Simulation summary

cubic Fr2PuI6 (space group #225) by r2SCAN+U → total spin moment 0.00 μB per formula unit
cubic PtGe2 (platinum digermanide) (space group #225) by r²SCAN → total spin moment 0.00 μB per formula unit
orthorhombic In5SnSb3Te (space group #20) by r2SCAN+rVV10 → total spin moment 0.00 μB per formula unit
monoclinic NiW2O7 (space group #13) by r2SCAN+U+rVV10 → total spin moment 0.00 μB per formula unit
TlMnF3 (space group Pm-3m) by LDA → total spin moment 0.00 μB per formula unit
orthorhombic BaMn3CuP3 (space group #65) by r²SCAN → total spin moment 0.00 μB per formula unit
RbSeO2F (space group Pc) by r²SCAN → total spin moment 0.00 μB per formula unit
tetragonal Fe2RhCu (space group #139) by r²SCAN → total spin moment 6.86 μB per formula unit
Bi12AuGa11O48 (space group C2/m) by HSE06 (remark: the magnetic order is undecided) → total spin moment 1.00 μB per formula unit
monoclinic Ca3Co2Ga3 (space group #12) by r²SCAN → total spin moment 0.00 μB per formula unit
orthorhombic FeNi4 (space group #71) by LDA → total spin moment 4.96 μB per formula unit
RbGaH4 (space group F-43m) by r²SCAN → total spin moment 0.00 μB per formula unit
rhombohedral Li2Co3I8 (space group #166) by r2SCAN+U → total spin moment 0.00 μB per formula unit
monoclinic NbW2O8 (space group #11) by r2SCAN+rVV10 → total spin moment 0.00 μB per formula unit
ZnH(OH) (space group P3m1) by r2SCAN+rVV10 → total spin moment 0.00 μB per formula unit
orthorhombic YbIn2S4 (space group #66) by r²SCAN → total spin moment 0.00 μB per formula unit